DFT results

Ti2TaCo (P4/mmm)
functional: r²SCAN+rVV10
charge-current spin polarization Pj (majority spin positive): -16 %
RMS Fermi velocity vF,rms: 3.52 10⁵ m/s
smallest unscreened plasma frequency for any polarisation direction: 3.00 eV
ρλ figure of merit: 11.0 10⁻¹⁶ Ω m²
resistivity × electron MFP, best axis: 8.9 10⁻¹⁶ Ω m²
ρ × λ (worst-case axis): 20.3 10⁻¹⁶ Ω m²